- PaMgI₆ in C2/m: r2SCAN+rVV10 in-plane electron mass 6.7 m0, electron DOS mass mde 9.4 m0, effective DOS Nc (T = 300 K) 7.2e+20 cm^-3, gap to the next-higher conduction band in the same spin channel 0.00 eV, energy separation to the opposite-spin conduction band minimum 0.53 eV, hole DOS effective mass 22 m0